According to DFT (PBEsol), BaPbIn4O8 (P2/m) has an energy of mixing from PbIn2O4 and BaIn2O4 in the R-3m structure of -8.302 meV/atom.